DFT results

## SrSn (Cmcm)
PBEsol results
calculated VBM–CBM gap: 0.00 eV

## MnGe₃Te₄ (R3m, rhombohedral)
r²SCAN results
formation energy: -0.14 eV atom⁻¹

## Tl₂Pt₃Se₄ (Fmmm, orthorhombic)
r2SCAN+rVV10 results
volumetric mass density: 9.97 g/cm³
decomposition energy ΔEd (compound minus competing phases): 93 meV per atom
atomisation energy per atom: 4.13 eV atom⁻¹

## LuY₃S₄I₄ (Cmm2, orthorhombic)
HSE06 results
calculated minimum direct band gap: 3.50 eV

## VO2(M1) (P21/c)
HSE06 results
calculated VBM–CBM gap: 2.08 eV
measured: optical gap 0.6 eV (monoclinic M1)

## NaLiBe₂As₂ (P-3m1, trigonal)
r2SCAN+rVV10 results
calculated VBM–CBM gap: 1.70 eV

## zinc-blende boron arsenide
r2SCAN+rVV10 results
net spin moment: 0.00 μB/atom

## In10Pb3Te3 (I4/mmm)
r2SCAN+rVV10 results
degree of current spin polarization (negative when minority-spin dominated): 0.0 %
RMS Fermi velocity vF,rms: 9.44 10⁵ m/s
minimum directional plasma frequency: 3.02 eV
electron mean free path–resistivity product λρ_0: 20.2 10⁻¹⁶ Ω m²
ρ0λ along the optimal transport axis: 16.0 10⁻¹⁶ Ω m²
ρλ along the worst axis: 43.0 10⁻¹⁶ Ω m²